formula & space group & functional & result \\
\hline
Ba2CaMnO6 & C2/c & r2SCAN+U & volume dependence of the magnetic moment, ∂ln m/∂ln V 0.12; bulk modulus under hydrostatic loading 113 GPa \\
Fe3Co & Cmmm & r2SCAN & volume dependence of the magnetic moment, ∂ln m/∂ln V 0.44 \\